| formula | symmetry | theory | energy above hull [meV/atom] | cohesive energy [eV/atom] | states at Fermi level [per eV per atom] | unenhanced Sommerfeld coefficient [mJ/(mol K²)] | density [g/cm³] |
|---|---|---|---|---|---|---|---|
| YFe5Al | Pnma | DFT-r2SCAN | 72 | 4.50 | 0.52 | 8.54 | 6.39 |